Computed values

We ran hybrid DFT (HSE06) on SrLa2O4 (Fd-3m) and found that its net moment m per formula unit is 0.00 Bohr magnetons.
When CuMg2F6 (P42/mnm) is calculated with DFT (r2SCAN), the total magnetic moment per formula unit is 0.00 μB.
We ran BEEF-vdW on Os₃FeTa₁₂ (I4/mmm) (remark: another spin order may be lower) and found that its total magnetic moment per formula unit is 0.70 μB.
We ran r2SCAN+rVV10 on CrNaCl₃ (P2₁/c) and found that its total spin moment per formula unit is 4.0 μB.